Calculated properties

At the hybrid DFT (HSE06) level, Cs₂CePa₂Se₆ in C2/m, #12 shows a calculated bandgap E_g for a single spin orientation of 3.33 eV. At the hybrid DFT (HSE06) level, TlPu₃Br₈ in R-3m, #166 shows a calculated bandgap E_g for a single spin orientation of 5.01 eV.